Calculated properties

MnFe2Pd9 [P4/mmm]
functional: DFT (r2SCAN)
energy above the ground-state hull: 1 meV/atom
cohesive energy per atom: 4.35 eV atom⁻¹
DOS at the Fermi level: 0.59 per eV per atom
band-structure Sommerfeld coefficient γ_band: 16.7 mJ/(mol K²)
density: 10.72 g/cm³